{"formula": "Li2NbBiO6", "sg": "R3", "xc": "PBE", "conventional cell volume (hexagonal axes) [Å³]": 369.1, "number of atoms in the cell": 30}